First-principles data

crystal & space group & system & theory & result \\
\hline
InPd2Hf & P4/mmm & under biaxial strain of -0.8% in the (001) plane & PBEsol+DMFT & largest persistent d-electron local moment in the paramagnet 0.016 Bohr magnetons; largest instantaneous d-shell magnetic moment 0.777 Bohr magnetons; QP mass enhancement 1.011 \\
LiAgSe & Pmn21 & - & DFT (r2SCAN) & formation energy per atom -0.76 eV per atom \\